r²SCAN+rVV10 gives an excess electron self-trapped as a small polaron in Al₂TeSe₂ [I4₁md, #109] a trapping energy of 0.14 eV, a level below conduction band of 1.12 eV and a distortion energy of 0.98 eV.